Calculated properties

GGA-PBEsol gives SrCu9Zn2 in I41/amd (wavelength: 633, thickness: 10) a mean absorption cross section per unit volume of a small sphere in water at wavelengths from 400 to 700 nm of 23.3 μm² per μm³, a mean absorption cross section per unit volume of a small sphere in water at wavelengths from 700 to 1350 nm of 1.8 μm² per μm³ and an average interband ε2 from 800 to 2500 nm of 49.1.